Calculated properties

crystal; space group; method; result
hexagonal Bi₃CuPr₅; P6₃/mcm; r2SCAN+rVV10; "energy above the convex hull 18 meV per atom; N(EF) 0.79 per eV per atom; Sommerfeld parameter γ from the bare DOS at EF 16.74 mJ/(mol K²); mass per unit volume 8.71 g/cm3; total magnetic moment μ_tot excluding 4f electrons 0.83 μB per formula unit; spin-orbit-corrected formation energy per atom -0.841 eV atom⁻¹"
LaPdAgSi2; I-4m2; r2SCAN; "energy above the convex hull 18 meV per atom; energy of cohesion 4.76 eV atom⁻¹; N(EF) 0.36 per eV per atom; Sommerfeld parameter γ from the bare DOS at EF 4.30 mJ/(mol K²); mass per unit volume 7.17 g/cm3"